Within r2SCAN+U+rVV10, CrXeF6 (P21/c) is found to have a unit-cell volume (32 atoms) of 521.3 Å³.
gadolinium scandate (P3m1, #156) was studied in SevenNet-0 (machine-learned potential), where its volume of the conventional unit cell (Z = 1) equals 64.92 Å³.